DFT results

Hf₅MnRh₄ (space group P4/mmm) | HSE03 | unit cell volume (10 atoms): 169.4 Å³ | volume per atom: 16.94 Å³
CaAg5AlGa (space group Cmcm) | r2SCAN | unit cell volume: 587.9 Å³ | number of formula units Z: 4
ZrTiO4 (space group P4/mmm) | PBE | unit cell volume (6 atoms): 62.34 Å³
Cd4SeS3 (space group Pmn21) | r²SCAN+rVV10 | unit cell volume: 413.4 Å³ | number of atoms in the cell: 16